Computed values

TiRhCu2 in I4/mmm
functional: HSE06
remark: doubtful: it includes the strain energy of another functional's geometry
ΔHf: -0.44 eV per atom

CsGaTe2 in C2/c
functional: PBEsol
ΔHf: -0.70 eV per atom

Hf3Pd4P3 in Pnma
functional: r²SCAN
ΔHf: -1.02 eV per atom

barium iridate in Pm-3m
functional: PBE+D3
ΔHf: -1.54 eV per atom

Y6Zn5In in Immm
functional: r²SCAN
ΔHf: -0.42 eV per atom

Na2CaUF8 in I-4m2
functional: r2SCAN+U
ΔHf: -3.77 eV per atom

Tl3In2I5 in C2/m
functional: HSE06
ΔHf: -0.71 eV per atom

Ti12InSn3 in Pmmm
functional: r²SCAN
ΔHf: -0.30 eV per atom

Rb2TiBr4I2 in C2/m
functional: PBEsol
ΔHf: -1.52 eV per atom

MoCo3Si2 in P4/mmm
functional: PBEsol
ΔHf: -0.44 eV per atom

Co2FeB2 in P4/mbm
functional: PBEsol
ΔHf: -0.24 eV per atom

TiGe3O8 in Cmmm
functional: HSE06
ΔHf: -2.04 eV per atom